1. Hf3K2O8 [Cmcm, orthorhombic]: HSE06 calculated band gap 3.4 eV
2. SrLaAlO4 [I4mm]: r2SCAN electron Frohlich coupling 2.38, electron polaron binding 166 meV, electron polaron mass 1.1 m_e, mean longitudinal polar phonon 67 meV
3. CsNa2CeI6 [R3]: r2SCAN+U electrons per atom (filled shells, Cs 5p) 6.0, band centre from the valence band top (filled shells, Cs 5p) -7.59 eV, electrons per atom (filled shells, Ce 5d) 1.7, electrons per atom (filled shells, Ce 4f) 1.2, band centre from the valence band top (filled shells, Ce 4f) -0.07 eV, electrons per atom (filled shells, I 5p) 5.5
4. AgInS4Zn2 [I-42m, tetragonal]: HSE06 magnetic moment 0.0 μB per atom
5. FeGaIrMn [F-43m, cubic]: r2SCAN plasma frequency 3.62 eV, rms Fermi velocity 3.74 ×10⁵ m/s, resistivity times mean free path 15.6 ×10⁻¹⁶ Ω m²
6. F8Li2RhZn [Cmmm, orthorhombic]: r2SCAN mean Bader charge (Li) 0.92 e, mean Bader charge (Zn) 1.51 e, mean Bader charge (Rh) 2.02 e, mean Bader charge (F) -0.67 e
7. AsGa3P2 [Imm2, orthorhombic], cell parameters taken from Al3P2As: HSE12s calculated band gap 2.1 eV
8. α-tin selenide [Pnma, orthorhombic], antimony-for-tin substitution, growth conditions giving the lowest defect formation energy: r2SCAN+rVV10 with HSE06 band edges formation energy with Fermi level in mid gap 0.26 eV
9. Ag5SbS4(010) with an Al(110) overlayer: r2SCAN+rVV10 (remark: this method failed a lab check: work of separation) work of separation 1.22 J/m²
10. a-Zn20Sn20O60, oxygen self-interstitial, avg. over sites, EF = 0 at the VBM, O2 molecule reference: r2SCAN (remark: the same calculation in HSE06 failed its lab check; a learned potential made the glass) formation energy (charge +1) 0.76 eV, formation energy (charge 0) 0.96 eV, formation energy (charge -1) 2.09 eV, formation energy (charge -2) 2.79 eV
11. Zn(0001) in contact with Mo2C(110) (ζ-Fe2N structure): r2SCAN+rVV10 work of separation 3.10 J/m², work of adhesion (at most twice the metal's surface energy) 1.15 J/m², contact angle 0 degrees, spacing 1.69 Å
12. Au2In2SnSb [P-4m2]: r2SCAN density of states within about 0.2 eV of the Fermi level 0.377 states/eV per atom, Drude plasma energy (mean over directions) 6.096 eV, Drude plasma energy (in the basal plane) 6.081 eV, Drude plasma energy (along c) 6.125 eV, resistivity times mean free path, ρλ (mean over directions) 13.42 10⁻¹⁶ Ω m², resistivity times mean free path, ρλ (in the basal plane) 13.46 10⁻¹⁶ Ω m²